Task: estimate the r2SCAN+U+rVV10 result for CoThCl₆ in P2₁/c, monoclinic.
Answer: volume 25.8 Å³ per atom

Task: estimate the DFT-PBEsol result for HfZr₄Ge₃ in I4/mcm, tetragonal.
Answer: volume 18.9 Å³ per atom

Q: What does DFT-r2SCAN give for Ag₁₃Sb₂ in P1̄, triclinic?
A: The volume is 18.4 Å³ per atom.

Q: What does DFT-r2SCAN give for Y₈Ge₃AsS₄ in R3̄m, rhombohedral?
A: The volume is 23.5 Å³ per atom.